Calculated properties

| formula | space group | functional | result |
|---|---|---|---|
| strontium copper borate | I-42m, No. 121 | r2SCAN meta-GGA | hole effective mass in the ab plane 3.5 m_e |
| CaMg2Se3 | Immm | r2SCAN meta-GGA | b-axis hole effective mass 0.52 m_e; effective hole mass parallel to a 0.98 m_e; c-axis hole effective mass 1.0 m_e |
| CmSbO4 | P21/c | r2SCAN meta-GGA | b-axis hole effective mass 10 m_e; effective hole mass along a direction 8° from the a axis 24 m_e |
| VCl₂·2H₂O | C2/m, No. 12 | r2SCAN+U+rVV10 | b-axis hole effective mass 22 m_e; effective hole mass along a direction 2° from the a axis 32 m_e |
| calcium magnesium germanide CaMgGe | P4/nmm, No. 129 | r2SCAN meta-GGA | hole effective mass in the ab plane 0.22 m_e; c-axis hole effective mass 25 m_e |
| MnGa2Se4 | I-4 | r2SCAN meta-GGA | hole effective mass in the ab plane 1.9 m_e; c-axis hole effective mass 1.5 m_e |
| potassium iron oxide K₄Fe₂O₅ | P2₁/c, No. 14 | r2SCAN+U | b-axis hole effective mass 5.7 m_e; effective hole mass along a direction 19° from the a axis 11 m_e; effective hole mass along a direction tilted 19° from the normal to the a–b plane 30 m_e |
| C₁₁H₆F₅NO₂ | P-1, No. 2 | r2SCAN+rVV10 | effective hole mass parallel to a 3.0 m_e; c-axis hole effective mass 6.3 m_e |
| V₂O₃(OH)₂ | C2/m, No. 12 | r2SCAN+U+rVV10 | b-axis hole effective mass 1.6 m_e; c-axis hole effective mass 4.9 m_e |
| C9H24Cl2N2O | P-1 | r2SCAN+rVV10 | effective hole mass along a direction 18° from the a axis 7.5 m_e; mh* (19° from b*) 15 m_e |
| Fe₃O₂F₂ | Pmma, No. 51 | r2SCAN+U | b-axis hole effective mass 9.5 m_e; effective hole mass parallel to a 13 m_e |
| rubidium zinc tin germanide Rb₄Zn₂SnGe | Amm2, No. 38 | r2SCAN meta-GGA | b-axis hole effective mass 1.0 m_e; effective hole mass parallel to a 1.1 m_e; c-axis hole effective mass 3.4 m_e |
| lithium iridium hydride Li₃Ir₂H₉ | P6₃/mmc, No. 194 | r2SCAN meta-GGA | hole effective mass in the ab plane 3.9 m_e; c-axis hole effective mass 3.7 m_e |
| Ba₂FeSbS₅ | Pnma, No. 62 | r2SCAN+rVV10 | effective hole mass parallel to a 5.7 m_e; b-axis hole effective mass 9.7 m_e; c-axis hole effective mass 35 m_e |
| Na2MgCo3O8 | C2/m | r2SCAN+U | b-axis hole effective mass 2.9 m_e; effective hole mass along a direction 12° from the a axis 7.6 m_e; effective hole mass along a direction tilted 12° from the normal to the a–b plane 17 m_e |
| lithium barium technetium nitride LiBa₂TcN₄ | P2₁/m, No. 11 | r2SCAN meta-GGA | mh* along [101] 3.2 m_e; b-axis hole effective mass 3.6 m_e; hole mass mh at 8 degrees from [10−1] 26 m_e |
| C5H9NO6S | P-1 | r2SCAN+rVV10 | effective hole mass along a direction 8° from the a axis 4.4 m_e; hole mass mh at 18 degrees from [101] 19 m_e; mh* (14° from b*) 36 m_e |
| Cu₂ZnSiSeS₃ | Cm, No. 8 | r2SCAN meta-GGA | b-axis hole effective mass 0.68 m_e; effective hole mass along a direction tilted 7° from the normal to the a–b plane 0.95 m_e; effective hole mass along a direction 7° from the a axis 1.7 m_e |
| barium strontium zinc oxide BaSrZnO₃ | Cmcm, No. 63 | r2SCAN meta-GGA | c-axis hole effective mass 1.9 m_e; effective hole mass parallel to a 2.7 m_e; b-axis hole effective mass 6.5 m_e |
| In₂SiF₈ | C2/m, No. 12 | r2SCAN+rVV10 | c-axis hole effective mass 0.85 m_e; b-axis hole effective mass 2.5 m_e; mh* (⊥ bc plane) 32 m_e |
| thallium plutonium sulfide Tl₃PuS₃ | P2₁/m, No. 11 | r2SCAN+rVV10 | b-axis hole effective mass 0.38 m_e; effective hole mass along a direction 2° from the a axis 14 m_e |
| RbHB2P2O9 | P21/c | r2SCAN meta-GGA | effective hole mass along a direction 2° from the a axis 9.8 m_e |
| Pb2SnS4 | Cmmm | r2SCAN+rVV10 | c-axis hole effective mass 0.19 m_e; effective hole mass parallel to a 0.42 m_e; b-axis hole effective mass 1.2 m_e |
| KNaMnO2 | Cccm | r2SCAN+U | c-axis hole effective mass 9.5 m_e; effective hole mass parallel to a 15 m_e |
| potassium lithium neptunium chloride KLiNp₂Cl₈ | P-1, No. 2 | r2SCAN+rVV10 | hole eff. mass (4° from c) 3.0 m_e; hole mass mh at 22 degrees from [110] 23 m_e |
| Tl2CO3 | C2/m | r2SCAN+rVV10 | hole eff. mass (7° from c) 0.99 m_e; b-axis hole effective mass 1.0 m_e; hole effective mass at 7 degrees from the direction perpendicular to the bc plane 2.9 m_e |
| CsPr(SeO₄)₂ | P-3, No. 147 | r2SCAN meta-GGA | hole effective mass in the ab plane 6.1 m_e; c-axis hole effective mass 6.4 m_e |
| PbP6N12H4 | Fmm2 | r2SCAN meta-GGA | c-axis hole effective mass 1.8 m_e; effective hole mass parallel to a 3.0 m_e; b-axis hole effective mass 8.5 m_e |
| Mg₄As₂O | I4/mmm, No. 139 | r2SCAN meta-GGA | hole effective mass in the ab plane 0.57 m_e; c-axis hole effective mass 0.43 m_e |
| magnesium zinc nitride MgZn₂N₂ | P-3m1, No. 164 | r2SCAN meta-GGA | hole effective mass in the ab plane 0.84 m_e; c-axis hole effective mass 3.0 m_e |